Calculated properties

r2SCAN+rVV10 predicts that RbAgThS3 in Cmcm has a calculated least direct gap with spin-orbit coupling of 2.85 eV. r2SCAN gives NaSbSeS in R3m a calculated least direct gap with spin-orbit coupling of 1.27 eV. r2SCAN gives K2Ge(IO3)6 in R-3 a calculated least direct gap with spin-orbit coupling of 3.71 eV. r2SCAN+rVV10 predicts that C15H13Cl2N3O5Pt in P-1 has a calculated least direct gap with spin-orbit coupling of 1.07 eV. r2SCAN predicts that BaCu2HfS4 in I222 has a calculated least direct gap with spin-orbit coupling of 1.76 eV. r2SCAN+rVV10 gives AgAl2Te3Br in Cm a calculated least direct gap with spin-orbit coupling of 1.65 eV. r2SCAN predicts that CaBi2S2F4 in I4/mmm has a calculated least direct gap with spin-orbit coupling of 1.65 eV. r2SCAN+rVV10 gives RbTlAgI3 in P21/m a calculated least direct gap with spin-orbit coupling of 2.63 eV.